Simulation summary

[HSE] GeSe (germanium selenide) [P63mc]: calculated bandgap in the monolayer limit = 3.03 eV